Computed values

| compound | symmetry | system | functional | remark | result |
|---|---|---|---|---|---|
| RbBa2O6At | R-3 | - | HISS+SOC | - | electron band mass 0.70 m_e |
| YbGa<sub>4</sub> | C2/m | - | DFT-r2SCAN | - | ρλ along the worst axis 51.0 ×10⁻¹⁶ Ω m² |
| CdGeN<sub>2</sub> | Pna2<sub>1</sub> | - | DFT-r2SCAN | - | upper limit of the phonon spectrum 827 cm^-1; highest LO phonon frequency at Γ 827 cm^-1; average phonon wavenumber 381 cm^-1; Debye temperature θ<sub>D</sub> from the average phonon frequency 731 K; largest gap in the vibrational density of states (VDOS) 77 cm^-1; ZPE 70.9 meV per atom |
| Nb<sub>2</sub>Te<sub>9</sub> | P-1 | - | r²SCAN's bands fitted to HSE06's (with spin-orbit coupling) | - | band gap used in the calculation (HSE06 with spin-orbit coupling) 0.91 eV |
| BiB<sub>2</sub>O<sub>4</sub>F | P3<sub>2</sub> | at 300 K | DFT-r2SCAN | - | heat-carrier mean free path (median) 39 nm; median speed of heat-carrying phonons 2.6 km/s; median relaxation time of heat-carrying phonons 11 ps |
| LiSr<sub>2</sub>InBr<sub>6</sub> | R3 | - | r²SCAN+rVV10 | - | principal EFG component V<sub>zz</sub> at the Li site 0.006 ×10²¹ V/m²; EFG asymmetry parameter η at the Li site 0.00; modulus of the lithium nuclear quadrupole coupling e²Qq/h 0.0060 MHz; frequency of the uppermost Li NQR line 0.003 MHz; principal EFG component V<sub>zz</sub> at the In site 1.62 ×10²¹ V/m²; EFG asymmetry parameter η at the In site 0.00 |
| ScPt<sub>6</sub>Sb | P4/mmm | - | DFT-r2SCAN | - | ħω_p 2.54 eV; rms band velocity at the Fermi level 3.17 ×10⁵ m/s; ρλ 26.6 ×10⁻¹⁶ Ω m²; lowest Drude plasma frequency 2.41 eV; plasma frequency along the direction where it is highest 2.60 eV; ρ<sub>0λ</sub> along the best axis 25.5 ×10⁻¹⁶ Ω m² |
| CrPd<sub>6</sub>Bi | P4/mmm | - | DFT-r2SCAN | - | electronic density of states N(E<sub>F</sub>) with SO coupling 0.79 per eV per atom |
| MnSn<sub>2</sub>(BO<sub>3</sub>)<sub>2</sub> | C2/m | - | r²SCAN+U+rVV10 | - | in-plane effective electron mass m*<sub>e</sub>,∥ 0.38 m_e; DOS effective mass m<sub>d</sub>* of the conduction band 0.57 m_e; effective density of states in the conduction band at 300 K 1.1e+19 cm⁻³; CB1–CB2 separation within the CBM spin channel 1.50 eV; hole effective mass 4.2 m_e; in-plane hole mass 3.2 m_e |
| V<sub>2</sub>Mo<sub>3</sub>Cr | Cmmm | - | DFT-r2SCAN | - | bare intraband plasma frequency ħω_p 6.96 eV; minimum principal-axis bare plasma energy ħω_p,min 6.80 eV; lowest plasmon energy ħω_pl 11.16 eV; localised surface plasmon Q factor (−ε<sub>1</sub>/ε<sub>2</sub>) for 633 nm light 0.02; total solar absorptance of an opaque surface 34 %; T<sub>vis</sub> of a 10 nm film 14 % |
| HfTaAu | P4/nmm | - | mBEEF | - | average DOS within approximately ±0.2 eV of the Fermi level 0.793 states/eV per atom |
| SiAsSe<sub>3</sub> | R-3 | - | r²SCAN+rVV10 | - | Si-projected mean phonon frequency 364 cm^-1; As-projected mean phonon frequency 149 cm^-1; Se-projected mean phonon frequency 133 cm^-1 |
| HgSnS | P3m1 | - | HSE06+SOC | - | 300 K thermoelectric power (TEP) without doping -154 uV/K; 600 K thermoelectric power (TEP) without doping -106 uV/K; 900 K thermoelectric power (TEP) without doping -88 uV/K |
| a-Ta<sub>0.6</sub>Nb<sub>0.4</sub>O<sub>2.5</sub> deposited on 4H-SiC | - | - | DFT-r2SCAN | a learned potential made the glass | density of the insulating layer 5.478 g/cm3; insulator's high-frequency relative permittivity ε<sub>∞</sub> 3.893 |
| Na3PaI6Br2 | C2/m | - | r²SCAN+rVV10 | - | formation enthalpy -1.30 eV atom⁻¹ |
| KCuZrS<sub>3</sub> | Cmcm | vanadium at the zirconium position | r²SCAN with HSE06 band edges | - | zero-phonon line for electron capture in charge state 0 0.88 eV; relaxation energy E<sub>rel</sub> (electron capture, initial charge 0) 0.49 eV; mean phonon energy E<sub>ph</sub> for capture of an electron by the 0 charge state 31 meV; lower limit on the Huang–Rhys factor for electron capture by a center of charge 0 15.9; classical NMP barrier (e⁻ capture, initial charge state 0) 0.08 eV |
| Co(SH)S | P21/m | - | r²SCAN+rVV10 | - | effective electron mass at 12° to the a direction 0.33 m_e; b-axis electron effective mass 0.78 m_e; electron effective mass at 12° from the normal to the ab plane 2.1 m_e |
| ordered Sr<sub>0.25</sub>Ba<sub>0.75</sub>S | Cmmm | - | DFT-HSE06 | - | calculated smallest direct gap 3.055 eV |
| LiMg<sub>2</sub>InSe<sub>4</sub> | Pmn2<sub>1</sub> | selenium vacancy, site 4b at 0.25 0.33 0.12 | r²SCAN+rVV10 with HSE06 band edges | further charges may be stable | zero-phonon line for electron capture in charge state +2 1.74 eV; classical NMP barrier (e⁻ capture, initial charge state +2) 0.04 eV |
| MoSe3 | Pnma | - | vdW-DF3-opt1 | - | calculated smallest direct gap 0.206 eV |
| Ca<sub>2</sub>Bi<sub>2</sub>Se<sub>5</sub> | P-3m1 | native selenium interstitial, in the growth that favours it most | r²SCAN+rVV10 with HSE06 band edges | - | energy of formation for net charge +2 with the electron chemical potential at the VBM 0.71 eV; energy of formation for net charge +1 with the electron chemical potential at the VBM 1.32 eV; energy of formation for net charge 0 with the electron chemical potential at the VBM 1.50 eV; energy of formation for net charge -1 with the electron chemical potential at the VBM 3.55 eV; energy of formation for net charge -2 with the electron chemical potential at the VBM 4.52 eV |
| HfCu<sub>2</sub>In | Fm-3m | - | LDA+SOC | - | V/N 15.2 Å3/atom |
| Cr<sub>2</sub>Ni<sub>9</sub>Ga | P4/mmm | - | DFT-r2SCAN | - | 4p orbital population per Ga atom (occupied states) 2.6; barycentre of the filled part of the Ga 4p band referenced to the Fermi energy -4.41 eV |
| C<sub>13</sub>H<sub>9</sub>BrN<sub>2</sub> | P-1 | - | r²SCAN+rVV10 | - | shear modulus μ 6.0 GPa; modulus of elasticity 15.7 GPa; Poisson's ratio ν 0.30; crystallographic density D<sub>x</sub> 1.68 g/cm3; bulk modulus 11.3 GPa; universal elastic anisotropy index 13 |